DFT results

Calculations on Pb2CdSe3 (P-3m1, trigonal) with PBEsol yield a cell volume V of 157.7 Å³, a number of formula units Z of 1 and a volume per atom of 26.29 Å³.

With MACE-MPA-0 (machine-learned potential), we obtain for rock-salt SrSe (Fm-3m) a cell volume V of 249.9 Å³ and a number of atoms in the cell of 8.

With r2SCAN, we obtain for LiSr2Ge6 (Cm, monoclinic) a cell volume V (18 atoms) of 430.4 Å³.

Calculations on TlAuS (Pmma, orthorhombic) with r2SCAN yield a cell volume V (6 atoms) of 162.0 Å³.

With r²SCAN+SOC, we obtain for TiMo3 (Immm) a cell volume V (8 atoms) of 124.9 Å³.

Calculations on Li4CuNBr2 (Immm, orthorhombic) with MACE-MPA-0+D3(BJ) (machine-learned potential) yield a cell volume V (16 atoms) of 261.4 Å³ and a volume per atom of 16.34 Å³.

Calculations on alpha-Ga2O3 (R-3c, rhombohedral) with PBEsol yield a cell volume V (hexagonal axes) of 291.2 Å³, a number of formula units Z of 6 and a volume per atom of 9.708 Å³.

Calculations on Hf4N5 (I4/m) with r2SCAN yield a cell volume V (Z = 2) of 225.9 Å³ and a volume per atom of 12.55 Å³.